First-principles data

Compound & Symmetry & Functional & Result \\
\hline
SrRhAgP & P4/nmm & r²SCAN & formation energy relative to the convex hull 122 meV atom⁻¹; cohesive energy E$_{c}$ 4.12 eV per atom; density of states at the Fermi level 0.35 per eV per atom; unenhanced Sommerfeld coefficient γ 3.36 mJ/(mol K²); ρ$_{calc}$ 6.40 g/cm^3 \\
Sc$_{5}$TiC$_{4}$ & C2/m & r²SCAN & formation energy relative to the convex hull 61 meV atom⁻¹; cohesive energy E$_{c}$ 6.15 eV per atom; density of states at the Fermi level 0.20 per eV per atom; unenhanced Sommerfeld coefficient γ 4.8 mJ/(mol K²); ρ$_{calc}$ 3.57 g/cm^3 \\
La4AgIn3 & P4/mmm & r²SCAN & formation energy relative to the convex hull 21 meV atom⁻¹; cohesive energy E$_{c}$ 3.77 eV per atom; density of states at the Fermi level 0.71 per eV per atom; unenhanced Sommerfeld coefficient γ 13.44 mJ/(mol K²); ρ$_{calc}$ 6.96 g/cm^3 \\
Ca2Mg6Zn3 & P-62m & r²SCAN & formation energy relative to the convex hull 107 meV atom⁻¹; cohesive energy E$_{c}$ 1.76 eV per atom; density of states at the Fermi level 0.60 per eV per atom; unenhanced Sommerfeld coefficient γ 15.6 mJ/(mol K²); ρ$_{calc}$ 2.64 g/cm^3 \\
InZrS2 & R-3m & r2SCAN+rVV10 & formation energy relative to the convex hull 43 meV atom⁻¹; cohesive energy E$_{c}$ 5.01 eV per atom; density of states at the Fermi level 0.44 per eV per atom; unenhanced Sommerfeld coefficient γ 4.16 mJ/(mol K²); ρ$_{calc}$ 4.62 g/cm^3 \\
Mg$_{6}$CuAg$_{5}$ & Cmmm & r²SCAN & formation energy relative to the convex hull 15 meV atom⁻¹; cohesive energy E$_{c}$ 2.55 eV per atom; density of states at the Fermi level 0.27 per eV per atom; unenhanced Sommerfeld coefficient γ 7.6 mJ/(mol K²); ρ$_{calc}$ 5.90 g/cm^3 \\
MgRuIrSn & F$\bar{4}$3m & r²SCAN & formation energy relative to the convex hull 0.0 meV atom⁻¹; cohesive energy E$_{c}$ 4.92 eV per atom; density of states at the Fermi level 0.28 per eV per atom; unenhanced Sommerfeld coefficient γ 2.64 mJ/(mol K²); ρ$_{calc}$ 11.66 g/cm^3; DFT+SOC formation energy -0.304 eV per atom \\
HfIn & P2/m & r²SCAN & formation energy relative to the convex hull 60 meV atom⁻¹; cohesive energy E$_{c}$ 4.58 eV per atom; density of states at the Fermi level 0.72 per eV per atom; unenhanced Sommerfeld coefficient γ 3.38 mJ/(mol K²); ρ$_{calc}$ 11.33 g/cm^3; DFT+SOC formation energy -0.199 eV per atom \\
Zr$_{5}$Ge$_{3}$N & P6$_{3}$/mcm & r²SCAN & formation energy relative to the convex hull 0.0 meV atom⁻¹; cohesive energy E$_{c}$ 6.16 eV per atom; density of states at the Fermi level 0.39 per eV per atom; unenhanced Sommerfeld coefficient γ 8.19 mJ/(mol K²); ρ$_{calc}$ 7.29 g/cm^3 \\
TiRuIr$_{2}$ & P4/mmm & r²SCAN & formation energy relative to the convex hull 53 meV atom⁻¹; cohesive energy E$_{c}$ 6.92 eV per atom; density of states at the Fermi level 1.01 per eV per atom; unenhanced Sommerfeld coefficient γ 9.52 mJ/(mol K²); ρ$_{calc}$ 15.61 g/cm^3; DFT+SOC formation energy -0.612 eV per atom \\
HfZr$_{2}$Rh & P4/mmm & r²SCAN & formation energy relative to the convex hull 60 meV atom⁻¹; cohesive energy E$_{c}$ 6.21 eV per atom; density of states at the Fermi level 1.03 per eV per atom; unenhanced Sommerfeld coefficient γ 9.72 mJ/(mol K²); ρ$_{calc}$ 9.62 g/cm^3; DFT+SOC formation energy -0.419 eV per atom \\
MgZr3Ru2 & P4/mmm & r²SCAN & formation energy relative to the convex hull 63 meV atom⁻¹; cohesive energy E$_{c}$ 5.65 eV per atom; density of states at the Fermi level 0.27 per eV per atom; unenhanced Sommerfeld coefficient γ 3.84 mJ/(mol K²); ρ$_{calc}$ 7.42 g/cm^3 \\
La$_{3}$B$_{4}$ & Immm & r²SCAN & formation energy relative to the convex hull 58 meV atom⁻¹; cohesive energy E$_{c}$ 5.61 eV per atom; density of states at the Fermi level 0.53 per eV per atom; unenhanced Sommerfeld coefficient γ 8.82 mJ/(mol K²); ρ$_{calc}$ 5.54 g/cm^3 \\
AgAuZn$_{6}$ & P$\bar{6}$m2 & r²SCAN & formation energy relative to the convex hull 15 meV atom⁻¹; cohesive energy E$_{c}$ 1.98 eV per atom; density of states at the Fermi level 0.20 per eV per atom; unenhanced Sommerfeld coefficient γ 3.84 mJ/(mol K²); ρ$_{calc}$ 9.79 g/cm^3; DFT+SOC formation energy -0.100 eV per atom \\
ZrIr2 & I41/amd & r²SCAN & formation energy relative to the convex hull 0.0 meV atom⁻¹; cohesive energy E$_{c}$ 7.51 eV per atom; density of states at the Fermi level 0.52 per eV per atom; unenhanced Sommerfeld coefficient γ 3.69 mJ/(mol K²); ρ$_{calc}$ 16.26 g/cm^3; DFT+SOC formation energy -0.848 eV per atom \\
AgCu$_{7}$F$_{12}$ & Im$\bar{3}$ & r²SCAN & formation energy relative to the convex hull 83 meV atom⁻¹; cohesive energy E$_{c}$ 3.60 eV per atom; density of states at the Fermi level 0.57 per eV per atom; unenhanced Sommerfeld coefficient γ 27.0 mJ/(mol K²); ρ$_{calc}$ 5.61 g/cm^3 \\